Crystal, Space group, Theory, net spin moment [μB/atom]
RbDyO2, R-3m, SOGGA, 1.2